{"formula": "Ta3FeRu4", "sg": "Pbam", "xc": "DFT-r2SCAN", "magnetic moment [μB/formula unit]": 0.00}
{"formula": "CoAuAg2", "sg": "R3m", "xc": "DFT-PBEsol", "remark": "another spin order may be lower", "magnetic moment [μB/formula unit]": 1.73}
{"formula": "La2Co2PbSi", "sg": "P4mm", "xc": "DFT (LDA)", "remark": "another spin order may be lower", "magnetic moment [μB/formula unit]": 1.48}
{"formula": "V6WO12", "sg": "R-3", "xc": "MGGAC", "remark": "other calculations of this phase find no net moment", "magnetic moment [μB/formula unit]": 12.02}